Computed values

Q: What does PBE+D3(BJ) give for rhombohedral Al2NP [R3m, no. 160] (-1.6% equibiaxial strain in (0001))?
A: The G_Hill is 54.38 GPa, the Hill-averaged Young's modulus is 142.0 GPa, the E_strain is 5.292 meV atom⁻¹, the mean in-plane normal stress in the tension-positive convention is -3.557 GPa and the Poisson's ratio (Hill) is 0.306.